Task: estimate the PET-OMat-S (machine-learned potential) result for Fe2MnSi (space group Fm-3m, No. 225) (+0.75% uniaxial deformation along [001]).
Answer: energy relative to the unstrained cell 0.413 meV/atom and uniaxial stress, positive in tension 1.645 GPa

Q: What does r2SCAN give for ScCuSeS (space group C2/m, No. 12)?
A: The strongest infrared line is 288 cm-1, the strongest infrared line's intensity is 394 km/mol, the total infrared intensity is 1717 km/mol and the highest polar longitudinal frequency is 342 cm-1.

Q: What does OFR2 give for cotunnite-type CaH2 (space group Pnma)?
A: The theoretical least direct gap is 3.98 eV.

Task: estimate the r2SCAN result for Ga2Pd8Mg (space group C2/m, No. 12).
Answer: resistivity times mean free path along worst axis 16.2 ×10⁻¹⁶ Ω m²

Q: What does r²SCAN + SOC give for holes in AuNa3O2 (space group P4_2/mnm, No. 136) (remark: The holes are so heavy that they may hop rather than move in bands, which the calculation assumes)?
A: The Seebeck coefficient at 900 K (doping 1e+18 per cm³) is 819 μV/K, the Seebeck coefficient at 900 K (doping 1e+19 per cm³) is 620 μV/K, the Seebeck coefficient at 900 K (doping 1e+20 per cm³) is 422 μV/K and the Seebeck coefficient at 900 K (doping 1e+21 per cm³) is 224 μV/K.

Task: estimate the r²SCAN shifted to the HSE06 gap result for AlCu2BSe4 (space group I-4, No. 82).
Answer: refractive index at long wavelengths 2.66, electronic permittivity 7.09, refractive index at 589 nm 2.86, birefringence at long wavelengths 0.012, birefringence at 589 nm 0.007 and onset of direct absorption at 1 per μm 2.79 eV

Q: What does r²SCAN+rVV10 give for Ti5Te4(100) grown on Pd2B(101)?
A: The work of separation is 1.07 J/m², the shortest distance across is 2.44 Å and the contact potential is -1.39 eV.

Task: estimate the HISS result for MgBa (space group P4/mmm, No. 123).
Answer: volume 43 Å³ per atom

Q: What does r2SCAN give for In4Y3Sr (space group P4/mmm, No. 123) (remark: metallic, and in good metals electrons carry most of the heat)?
A: The bulk over shear modulus is 2.13, the longitudinal sound speed is 3.77 km/s, the transverse sound speed is 2.03 km/s, the mean sound speed is 2.26 km/s, the Debye temperature is 222 K and the minimum lattice thermal conductivity is 0.47 W/(m K).

Q: What does r2SCAN give for Mo2ScB2 (space group P4/mbm, No. 127)?
A: The elastic constant (C11) is 483 GPa, the elastic constant (C12) is 94.6 GPa, the elastic constant (C13) is 112 GPa, the elastic constant (C33) is 463 GPa, the elastic constant (C44) is 175 GPa and the elastic constant (C66) is 150 GPa.

Q: What does r2SCAN give for Au31Mn9 (space group P4/m, No. 83)?
A: The bulk modulus is 141 GPa.

Task: estimate the r2SCAN result for Fe5Mn5Si6 (space group Amm2, No. 38).
Answer: shear modulus 81 GPa

Q: What does PBEsol give for Al2Pt6Ni3Ir (space group P3m1, No. 156)?
A: The energy of formation is -0.2 eV per atom.

Task: estimate the r2SCAN result for Y2Ni3Al9 (space group C2/c).
Answer: plasma frequency 1.89 eV, rms Fermi velocity 2.20 ×10⁵ m/s, resistivity times mean free path 33.1 ×10⁻¹⁶ Ω m², lowest plasma frequency 1.73 eV, highest plasma frequency 2.09 eV and resistivity times mean free path along best axis 28.0 ×10⁻¹⁶ Ω m²

Task: estimate the PBEsol+DMFT result for a Cr2Ti2C3(0 0 1) slab (space group C2/m, No. 12) (t_film = 4.8 Å) (remark: doubtful: the result may owe much to the strain of another method's geometry).
Answer: largest lasting moment of a d shell in the paramagnet 0.604 μB and largest instantaneous moment of a d shell 2.019 μB

Q: What does r2SCAN give for Sn2AuLa (space group P2_1/m, No. 11)?
A: The permittivity at 633 nm (ε1) is 2.8 and the permittivity at 633 nm (ε2) is 24.